Simulation summary

| compound | symmetry | method | result |
|---|---|---|---|
| PbSnTe2 | R3m | r2SCAN+rVV10 | energy above hull 58 meV/atom; cohesive energy 3.22 eV/atom; density 7.06 g/cm³; formation energy with spin-orbit coupling -0.291 eV/atom |
| Na3U2PuS6 (sodium uranium plutonium sulfide) | C2/m | DFT (r2SCAN) | energy above hull 0.0 meV/atom; cohesive energy 4.75 eV/atom; density 5.69 g/cm³; formation energy with spin-orbit coupling -1.800 eV/atom |
| RbTlCeF6 (rubidium thallium cerium fluoride) | P4_2nm | DFT (r2SCAN) | energy above hull 59 meV/atom; cohesive energy 4.66 eV/atom; density 4.34 g/cm³; formation energy with spin-orbit coupling -3.294 eV/atom |
| CaEu2V2O8 (calcium europium vanadium oxide) | R-3m | DFT (r2SCAN) | energy above hull 26 meV/atom; cohesive energy 6.05 eV/atom; density 5.46 g/cm³ |
| NaCdAlCl6 (sodium cadmium aluminum chloride) | P312 | r2SCAN+rVV10 | energy above hull 31 meV/atom; cohesive energy 3.33 eV/atom; density 2.96 g/cm³ |
| K4Ag3O6 | C2/m | DFT (r2SCAN) | energy above hull 7 meV/atom; cohesive energy 3.11 eV/atom; density 3.96 g/cm³ |
| LiZnAlF6 | P-31c | DFT (r2SCAN) | energy above hull 45 meV/atom; cohesive energy 4.58 eV/atom; density 3.73 g/cm³ |
| La2SeS2 | P-3m1 | r2SCAN+rVV10 | energy above hull 34 meV/atom; cohesive energy 5.92 eV/atom; density 5.03 g/cm³ |
| NiTi4P6O24 | R-3 | r2SCAN+U | energy above hull 2 meV/atom; density 3.13 g/cm³ |
| T′-phase CuEu2O4 | - | r2SCAN+U | energy above hull 0.0 meV/atom; density 7.94 g/cm³ |
| FrV2S4 (francium vanadium sulfide) | Pnnm | DFT (r2SCAN) | energy above hull 94 meV/atom; density 4.53 g/cm³; formation energy with spin-orbit coupling -1.176 eV/atom |
| NH4F·NH3 | Pca21 | r2SCAN+rVV10 | energy above hull 0.0 meV/atom; cohesive energy 3.41 eV/atom; density 1.09 g/cm³ |
| MgGeSe2 | P-3m1 | DFT (r2SCAN) | energy above hull 142 meV/atom; cohesive energy 3.39 eV/atom; density 4.82 g/cm³ |
| C9H6BrNO2 | P21/c | r2SCAN+rVV10 | energy above hull 238 meV/atom; cohesive energy 5.25 eV/atom; density 1.90 g/cm³ |
| LiZrIrGe (lithium zirconium iridium germanide) | F-43m | DFT (r2SCAN) | energy above hull 0.0 meV/atom; cohesive energy 5.40 eV/atom; density 9.87 g/cm³; formation energy with spin-orbit coupling -0.824 eV/atom |
| ordered InAs0.5P0.5 | P-4m2 | r2SCAN+rVV10 | energy above hull 5 meV/atom; cohesive energy 3.33 eV/atom; density 5.20 g/cm³ |
| Cs3Rb3ZnF8 (cesium rubidium zinc fluoride) | R-3m | DFT (r2SCAN) | energy above hull 55 meV/atom; cohesive energy 3.66 eV/atom; density 4.05 g/cm³ |
| NaCuF4 | Cmc21 | DFT (r2SCAN) | energy above hull 0.0 meV/atom; cohesive energy 3.57 eV/atom; density 3.66 g/cm³ |
| TlAcTiS4 (thallium actinium titanium sulfide) | P2_1/m | r2SCAN+rVV10 | energy above hull 32 meV/atom; cohesive energy 4.98 eV/atom; density 5.24 g/cm³; formation energy with spin-orbit coupling -1.612 eV/atom |
| PbSb2Te4 | R-3m | r2SCAN+rVV10 | energy above hull 7 meV/atom; cohesive energy 2.90 eV/atom; density 6.87 g/cm³; formation energy with spin-orbit coupling -0.196 eV/atom |
| MgZn2S3 (magnesium zinc sulfide) | Imm2 | DFT (r2SCAN) | energy above hull 21 meV/atom; cohesive energy 3.45 eV/atom; density 3.38 g/cm³ |
| C9H27Si3Sn | R32 | r2SCAN+rVV10 | energy above hull 64 meV/atom; cohesive energy 3.95 eV/atom; density 1.23 g/cm³; formation energy with spin-orbit coupling -0.190 eV/atom |
| ordered Rb0.5K0.5InBr2 | P2/m | r2SCAN+rVV10 | energy above hull 59 meV/atom; cohesive energy 2.93 eV/atom; density 3.81 g/cm³ |
| K3Na2AuP2 | P63/mmc | r2SCAN+rVV10 | energy above hull 18 meV/atom; cohesive energy 2.49 eV/atom; density 3.10 g/cm³; formation energy with spin-orbit coupling -0.493 eV/atom |